Calculated properties

crystal & space group & case & theory & remark & result \\
\hline
Au1 Ca2 Ge4 Ni3 & No. 115 & - & r²SCAN & - & shear modulus 39.6 GPa; Young's modulus 105 GPa; Poisson ratio 0.33; density 7.26 g/cm³; hydrostatic bulk modulus 103 GPa; universal anisotropy index 0.46 \\
CaAl2C2 & P-3m1 & holes & r2SCAN + spin-orbit coupling & The undoped crystal's own electrons and holes change the coefficient by 10 μV/K or more up to 10¹⁸ per cm³ at 900 K, and the second set's often at heavier doping and lower temperature too. Those values hang on the gap, and on giving electrons and holes the same relaxation time. r2SCAN usually makes a gap too narrow. HSE06 gives these bands a gap of 1.59 eV & highest power factor over relaxation time (with a coefficient of at least 100 microvolt per K, 300 K) 18 ×10¹⁰ W/(m K² s) \\
B2 Ba2 Fe1 O6 & No. 2 & - & r2SCAN+U & - & rms displacement at 298 K (Ba, a) 0.083 Å; rms displacement at 298 K (Ba, b) 0.080 Å; rms displacement at 298 K (Ba, c) 0.109 Å; rms displacement at 298 K (Fe, a) 0.075 Å; rms displacement at 298 K (Fe, b) 0.091 Å; rms displacement at 298 K (Fe, c) 0.089 Å \\
Ac2PuN4 & I4/mmm & - & r²SCAN & - & site moments (Pu) 2.23 μB \\
Bi3 In1 O6 & No. 148 & Sn at the Bi position & DD-RSH-CAM & - & transition level above valence band (+1/-1) 2.67 eV; transition level below conduction band (+1/-1) 1.33 eV \\
TaNb6Mo5 & Cmmm & - & r²SCAN & - & interband ε2 (3 eV) 21; interband ε2 (5 eV) 21 \\
Ag1 Se2 Y1 & No. 62 & (100) surface plane & r²SCAN & - & surface energy 0.47 J/m² \\
Sc3Te2Se2 & C2/m & - & r²SCAN & - & calculated band gap 0.00 eV \\